DFT results

formula & space group & functional & bulk modulus [GPa] \\
\hline
Pt2AuCu5 & I4/mmm & PET-OMAD-S (machine-learned potential) & 174 \\
MnRh$_{6}$Ga & P4/mmm, no. 123 & DFT (r2SCAN) & 232 \\
Rb$_{2}$Ir$_{3}$O$_{8}$ & C2/m, no. 12 & DFT (r2SCAN) & 73 \\
Cu$_{2}$ZnSiTeSe$_{3}$ & Cm, no. 8 & DFT (r2SCAN) & 67 \\